Formula & Space group & Method & Remark & ⟨v$_F$⟩ [10⁵ m/s] \\
\hline
cubic TaWMo$_2$ & Fm$\bar{3}$m & WC & doubtful & 7.321 \\